Simulation summary

[vdW-DF-cx] Ir₃Li (P4/mmm): unit cell volume (Z = 1) = 55.21 Å³
[DFT-r2SCAN] AsFeHf (P4/nmm): unit cell volume = 94.26 Å³, number of formula units Z = 2
[SevenNet-l3i5 (machine-learned potential)] Ba₄Hf₂S₁₂TiZr (I4mm): unit cell volume = 990.0 Å³, number of formula units Z = 2
[optB88-vdW] delta-TiH2 (Fm-3m): unit cell volume = 86.81 Å³, number of formula units Z = 4
[DFT-r2SCAN] CaO₆SnTi₂ (Pmn2₁): unit cell volume = 239.0 Å³, number of formula units Z = 2, volume per atom = 11.95 Å³
[DFT-r2SCAN] Mn7Hg2Al10 (P4/nmm): unit cell volume (38 atoms) = 581.0 Å³, volume per atom = 15.29 Å³
[DFT (LDA)] B2Al2P3As (P3m1): unit cell volume (Z = 1) = 129.0 Å³
[DFT-r2SCAN] Al₃Th (Pm3̄m): unit cell volume (Z = 1) = 86.28 Å³, volume per atom = 21.57 Å³
[DFT-PBEsol] AgCuSc₂Se₄ (Cm): unit cell volume (Z = 2) = 339.2 Å³, volume per atom = 21.20 Å³
[PET-OMAD-S (machine-learned potential)] ordered InP₀.₅As₀.₅ (P4̄m2): unit cell volume = 107.1 Å³, number of atoms in the cell = 4
[DFT (LDA)] FeGeN₂ (P6₃/mmc): unit cell volume (Z = 2) = 78.09 Å³, volume per atom = 9.761 Å³
[DFT (LDA)] UN (Fm-3m): unit cell volume (Z = 4) = 109.6 Å³, volume per atom = 13.70 Å³
[DFT-HSE06] BaGe₂O₆Sr (Fm3̄m): unit cell volume = 457.2 Å³, number of formula units Z = 4
[r2SCAN+D3(BJ)] Bi₂Po₃ (R3̄m): unit cell volume (hexagonal axes) = 550.5 Å³, number of formula units Z = 3
[r2SCAN+U] MnO₄Te (I4₁md): unit cell volume = 281.8 Å³, number of atoms in the cell = 24
[rVV10] Bi₃Se₄ (R3̄m): unit cell volume (hexagonal axes) = 635.1 Å³, number of formula units Z = 3